Calculated properties

According to PBEsol+DMFT, Pd5Ag3 in Cmmm has a coefficient of the T-linear term in the electronic heat capacity of 10.400 mJ/(mol K²).